compound	method	mean linear thermal expansion at 300 K by r2SCAN+U [10⁻⁶/K]	mean linear thermal expansion from 300 to 1000 K by r2SCAN+U [10⁻⁶/K]	mean Grüneisen parameter at 300 K by r2SCAN+U
α-manganese sulfate	r2SCAN+U, quasi-harmonic to first order	11.1	12.4	0.92